Computed values

We ran r2SCAN with HSE06 band edges on Mo3Zn/SiO2 (remark: a learned potential made the glass; doubtful) and found that its hole barrier is 5.319 eV.
When Hf3V on amorphous Al2O3 is calculated with r2SCAN with HSE06 band edges (remark: a learned potential made the glass; doubtful), the hole barrier is 4.77 eV.
When crystalline Ru/Al2O3, interfacial oxygen 2 nm⁻² is calculated with r2SCAN with HSE06 band edges (remark: a learned potential made the glass; doubtful), the hole barrier is 3.536 eV.
We ran r2SCAN with HSE06 band edges on MgTi/Al2O3 (remark: a learned potential made the glass; doubtful) and found that its hole barrier is 4.95 eV.
We ran r2SCAN with HSE06 band edges on largely disordered Zr3Pt/Al2O3 (remark: a learned potential made the glass; doubtful) and found that its hole barrier is 4.872 eV.
When BiCo/ZrO2 is calculated with r2SCAN with HSE06 band edges (remark: a learned potential made the glass; doubtful), the hole barrier is 3.67 eV.
We ran r2SCAN with HSE06 band edges on Ni3Ir/SiO2 (remark: a learned potential made the glass; doubtful) and found that its hole barrier is 4.707 eV.
When the 4H-SiC–Al0.7Ba0.3O1.35 interface is calculated with r2SCAN with hybrid band edges (remark: a learned potential made the glass), the hole barrier is 2.291 eV.
When Ta3Y on amorphous ZrO2 is calculated with r2SCAN with HSE06 band edges (remark: a learned potential made the glass; doubtful), the hole barrier is 4.31 eV.
When Os3Ta/SiO2 is calculated with r2SCAN with HSE06 band edges (remark: a learned potential made the glass; doubtful), the hole barrier is 4.955 eV.
When largely disordered IrZr on amorphous ZrO2 is calculated with r2SCAN with HSE06 band edges (remark: a learned potential made the glass; doubtful), the hole barrier is 4.114 eV.
We ran r2SCAN with hybrid band edges on the 4H-SiC–La0.7Al0.3O1.5 interface (remark: a learned potential made the glass) and found that its hole barrier is 1.958 eV.
We ran r2SCAN with hybrid band edges on amorphous Ca0.8Nb0.2O1.11N0.12 on 4H-SiC (remark: a learned potential made the glass) and found that its hole barrier is 2.392 eV.
When amorphous Dy0.7Al0.3O1.5 on 4H-SiC is calculated with r2SCAN with hybrid band edges (remark: a learned potential made the glass; 4f levels left out), the hole barrier is 2.556 eV.
We ran r2SCAN with hybrid band edges on amorphous Be0.8Hf0.2O1.2 on GaN (remark: a learned potential made the glass) and found that its hole barrier is 1.647 eV.
When Mo3Hf/ZrO2 is calculated with r2SCAN with HSE06 band edges (remark: a learned potential made the glass; doubtful), the hole barrier is 3.987 eV.